Computed values

TiZn2Sn (P4/mmm) / r2SCAN / mean ε2 over 800–2500 nm (interband only, no Drude term): 17
Na2EuSiO4 (I-42m) / r2SCAN / E_form: -2.63 eV per atom